DFT-r2SCAN gives Rh$_5$PdAl$_4$ in #123 a ρλ along the worst axis of 41.0 ×10⁻¹⁶ Ω m².
DFT-r2SCAN gives Sc3Zr2Cu3 in Immm a ρλ along the worst axis of 22.2 ×10⁻¹⁶ Ω m².
DFT-r2SCAN predicts that Ti$_3$WAl in #12 has a ρλ along the worst axis of 24.9 ×10⁻¹⁶ Ω m² and a transport spin polarization of 7 %.
DFT-r2SCAN gives TaNbPd$_2$B$_2$ in #38 a ρλ along the worst axis of 27.2 ×10⁻¹⁶ Ω m².
DFT-r2SCAN gives Mn$_5$Ni$_8$Sn$_3$ in #166 a ρλ along the worst axis of 14.2 ×10⁻¹⁶ Ω m² and a transport spin polarization of 75 %.
DFT-r2SCAN gives BaSr2Mg2In2 in R-3m a ρλ along the worst axis of 73.2 ×10⁻¹⁶ Ω m².
DFT-r2SCAN predicts that LiCm$_2$IrO$_6$ in #14 has a ρλ along the worst axis of 372 ×10⁻¹⁶ Ω m² and a transport spin polarization of 100 %.
DFT-r2SCAN gives Sc$_2$Ru$_5$B$_2$As in #127 a ρλ along the worst axis of 23.6 ×10⁻¹⁶ Ω m².
DFT-r2SCAN predicts that ZrCuIn in #186 has a ρλ along the worst axis of 54.5 ×10⁻¹⁶ Ω m².
DFT-r2SCAN predicts that CaMgAl in #59 has a ρλ along the worst axis of 84.0 ×10⁻¹⁶ Ω m².
DFT-r2SCAN predicts that ScCo$_2$B$_2$ in #139 has a ρλ along the worst axis of 12.3 ×10⁻¹⁶ Ω m².
DFT-r2SCAN predicts that NbMn2Rh3 in Cmmm has a ρλ along the worst axis of 27.7 ×10⁻¹⁶ Ω m² and a transport spin polarization of 9 %.
DFT-r2SCAN predicts that Fe$_2$NiIr in #65 has a ρλ along the worst axis of 20.4 ×10⁻¹⁶ Ω m².
DFT-r2SCAN predicts that Hf4GeSb7 in Pm has a ρλ along the worst axis of 119 ×10⁻¹⁶ Ω m².
DFT-r2SCAN predicts that VMoB in #62 has a ρλ along the worst axis of 20.8 ×10⁻¹⁶ Ω m².
r2SCAN+rVV10 predicts that Tl2InUS4 in P2/m has a ρλ along the worst axis of 127 ×10⁻¹⁶ Ω m² and a transport spin polarization of 22 %.
DFT-r2SCAN predicts that Ca$_2$In$_6$Sn in #164 has a ρλ along the worst axis of 25.4 ×10⁻¹⁶ Ω m².
DFT-r2SCAN gives Ca$_3$Ag$_8$Al in #160 a ρλ along the worst axis of 23.1 ×10⁻¹⁶ Ω m².
DFT-r2SCAN gives La$_2$Si in #189 a ρλ along the worst axis of 53.9 ×10⁻¹⁶ Ω m².
DFT-r2SCAN predicts that BiTi$_8$O$_7$ in #65 has a ρλ along the worst axis of 70.5 ×10⁻¹⁶ Ω m² and a transport spin polarization of 8 %.
DFT-r2SCAN predicts that Ca$_2$MgNi$_2$ in #71 has a ρλ along the worst axis of 20.9 ×10⁻¹⁶ Ω m².
DFT-r2SCAN predicts that PdPtB in #10 has a ρλ along the worst axis of 21.0 ×10⁻¹⁶ Ω m².
DFT-r2SCAN gives CrMnIr2 in P4/mmm a ρλ along the worst axis of 9.69 ×10⁻¹⁶ Ω m² and a transport spin polarization of 11 %.
DFT-r2SCAN gives ScMg$_2$Au$_4$Zn in #166 a ρλ along the worst axis of 11.6 ×10⁻¹⁶ Ω m².